Task: estimate the DFT (r2SCAN) result for Ni3Au2CuSn2 (Pm).
Answer: unit cell volume (8 atoms) 119.6 Å³

Task: estimate the DFT-PBEsol result for In3Ga2P2Sb3 (C2).
Answer: unit cell volume 563.6 Å³ and number of formula units Z 2

Q: What does DFT-PBEsol give for CaZn2Sn2 (I4/mmm)?
A: The unit cell volume is 232.1 Å³, the number of formula units Z is 2 and the volume per atom is 23.21 Å³.

Task: estimate the DFT (r2SCAN) result for Ru3Al2Sn (P-3m1).
Answer: unit cell volume (6 atoms) 85.97 Å³

Task: estimate the r2SCAN+U result for CuVO3F (P-1).
Answer: unit cell volume 131.3 Å³ and number of formula units Z 2

Task: estimate the DFT-PBEsol result for InGaTe5 (I-4).
Answer: unit cell volume (Z = 2) 443.6 Å³

Q: What does r2SCAN+rVV10 give for Nd2SbTe3 (P42/nmc)?
A: The unit cell volume (12 atoms) is 361.6 Å³ and the volume per atom is 30.13 Å³.

Task: estimate the hybrid DFT (HSE06) result for Ti2RuAl (Immm).
Answer: unit cell volume 121.1 Å³, number of formula units Z 2 and volume per atom 15.13 Å³

Q: What does MACE-MPA-0 (machine-learned potential) give for cristobalite-type aluminium orthophosphate (I-4)?
A: The unit cell volume (Z = 2) is 196.6 Å³ and the volume per atom is 16.38 Å³.

Q: What does hybrid DFT (HSE06) give for Ho5Pt2Te2 (Cmce)?
A: The unit cell volume is 929.5 Å³ and the number of formula units Z is 4.

Q: What does DFT (r2SCAN) give for AgCuInGaTe4 (I-4)?
A: The unit cell volume (Z = 2) is 488.0 Å³ and the volume per atom is 30.50 Å³.

Q: What does r2SCAN+SOC give for TaRu3 (Pm-3m)?
A: The unit cell volume (Z = 1) is 58.06 Å³ and the volume per atom is 14.51 Å³.

Task: estimate the DFT (r2SCAN) result for LaHfAuAs3 (P21/m).
Answer: unit cell volume (12 atoms) 276.1 Å³

Q: What does DFT (r2SCAN) give for SrMg2Y (Fm-3m)?
A: The unit cell volume (Z = 4) is 508.5 Å³ and the volume per atom is 31.78 Å³.

Q: What does GFN1-xTB (tight binding) give for PbGe7 (Pmm2)?
A: The unit cell volume (Z = 1) is 209.0 Å³.

Task: estimate the r2SCAN+SOC result for BaZnCdGa2 (Imm2).
Answer: unit cell volume (10 atoms) 235.2 Å³

Task: estimate the DFT (LDA) result for NaK2P (Fm-3m).
Answer: unit cell volume 435.0 Å³ and number of atoms in the cell 16

Task: estimate the PET-MAD-S 1.6 (machine-learned potential) result for InNbO2S2 (Cmmm).
Answer: unit cell volume 198.3 Å³ and number of atoms in the cell 12

Task: estimate the DFT-PBEsol result for Zr3AuGa5 (P-62m).
Answer: unit cell volume (9 atoms) 157.5 Å³

Task: estimate the PET-MAD-S 1.6 (machine-learned potential) result for AlN (Fm-3m).
Answer: unit cell volume 65.88 Å³ and number of atoms in the cell 8

Task: estimate the DFT (r2SCAN) result for CsFe2Sb2 (I4/mmm) (remark: doubtful: the cells may differ in a second way, such as a distortion that only some of them made, so their differences needn't come from the stated change).
Answer: unit cell volume 255.2 Å³ and number of formula units Z 2

Task: estimate the r2SCAN+rVV10 result for Rb2EuCuCl6 (I4/mmm).
Answer: unit cell volume 552.4 Å³ and number of atoms in the cell 20

Q: What does DFT (r2SCAN) give for Au5GaAl (Imma)?
A: The unit cell volume is 520.0 Å³ and the number of formula units Z is 4.

Q: What does hybrid DFT (HSE06) give for Cs2InAlF6 (Fm-3m)?
A: The unit cell volume is 753.2 Å³, the number of formula units Z is 4 and the volume per atom is 18.83 Å³.

Task: estimate the DFT (r2SCAN) result for Sc3Ag4Si4 (Immm).
Answer: unit cell volume 386.3 Å³, number of atoms in the cell 22 and volume per atom 17.56 Å³

Q: What does AM05 give for MoWTl2O8 (Immm)?
A: The unit cell volume is 333.6 Å³ and the number of formula units Z is 2.

Q: What does DFT-PBE give for PrCr2GaC (Cmcm)?
A: The unit cell volume is 310.0 Å³ and the number of atoms in the cell is 20.

Q: What does MACE-MPA-0 (machine-learned potential) give for MnFePtNi9 (P4mm)?
A: The unit cell volume (Z = 1) is 139.4 Å³.

Q: What does HISS give for Ta2Nb2AsP7 (P1)?
A: The unit cell volume is 190.4 Å³, the number of atoms in the cell is 12 and the volume per atom is 15.87 Å³.

Q: What does DFT-PBEsol give for Sc4Sb2PS (P4/mmm)?
A: The unit cell volume is 169.8 Å³, the number of formula units Z is 1 and the volume per atom is 21.23 Å³.

Q: What does DFT (r2SCAN) give for Mo5Cr (C2/m)?
A: The unit cell volume (12 atoms) is 180.2 Å³ and the volume per atom is 15.02 Å³.

Task: estimate the DFT-PBEsol result for ReFe2In (Fm-3m).
Answer: unit cell volume (16 atoms) 214.6 Å³